Compound	Functional	Remark	Result
ScSb(100) on top of Pd<sub>2</sub>B(010)	r2SCAN+rVV10	-	work of separation W<sub>sep</sub> 1.74 J/m²; shortest nearest-neighbour distance across the interface 2.58 angstrom; work function difference (film minus the substrate) -0.302 eV
Rh(111) on Ti-ended Ti5Si3(10−11) (Mn5Si3 structure)	r2SCAN+rVV10	this method failed its lab check	work of separation W<sub>sep</sub> 5.40 J/m²; W<sub>adh</sub> (upper limit 2 × metal surface energy) 5.34 J/m²; wetting angle 0 °